crystal & symmetry & theory & result \\
\hline
monoclinic magnesium palladium silicide (Mg2Pd2Si) & C2/c & r²SCAN & energy above hull 32 meV/atom; cohesive energy 3.87 eV/atom; states at Fermi level 0.31 per eV per atom; unenhanced Sommerfeld coefficient 3.70 mJ/(mol K²); density 5.74 g/cm³ \\
BaCe2PdS5 & I4/mcm & r²SCAN & energy above hull 92 meV/atom; cohesive energy 5.13 eV/atom; states at Fermi level 0.14 per eV per atom; unenhanced Sommerfeld coefficient 3.06 mJ/(mol K²); density 5.51 g/cm³ \\
Ta2Nb3Mo3 & Immm & r²SCAN & energy above hull 27 meV/atom; cohesive energy 6.62 eV/atom; states at Fermi level 0.74 per eV per atom; unenhanced Sommerfeld coefficient 14.00 mJ/(mol K²); density 11.33 g/cm³; formation energy with spin-orbit coupling -0.114 eV/atom \\
perovskite YTiO3 & Pnma & r2SCAN+U & isochoric heat capacity (50 K) 11.0 J/(mol K); isochoric heat capacity (100 K) 36.5 J/(mol K); isochoric heat capacity (200 K) 78.0 J/(mol K); isochoric heat capacity (298 K) 98.5 J/(mol K); isochoric heat capacity (600 K) 117.0 J/(mol K); isochoric heat capacity (1000 K) 122.0 J/(mol K) \\